Calculated properties

Compound & Space group & System & Method & Result \\
\hline
Mg$_{2}$RhZn$_{6}$ & No. 136 & - & DFT-r2SCAN & bulk resistivity times mean free path along the axis where the product is largest 14.0 ×10⁻¹⁶ Ω m² \\
Rb$_{2}$TcI$_{2}$Cl$_{4}$ & No. 139 & - & r2SCAN+rVV10 & Néel point 41 K; T$_{ord}$ (mean field) 55 K; asymptotic Curie temperature -69 K; magnon band width 11 meV; maximum magnon velocity 8.2 km/s; magnon velocity (minimum) 5.4 km/s \\
Pt$_{2}$Ga$_{2}$Ge & No. 164 & - & DFT-r2SCAN & rms group velocity of electrons at the Fermi energy 7.04 10⁵ m/s; a-axis plasma frequency 6.10 eV; ω$_{p}$,b 6.10 eV; plasma frequency ω$_{p}$ along c 3.29 eV \\
GaAl$_{4}$Sb$_{5}$ & No. 160 & temperature: 300 & r2SCAN+rVV10 & lattice thermal conductivity along [001] at 300 K obtained by solving the BTE with r2SCAN force constants 29.06 W/(m K) \\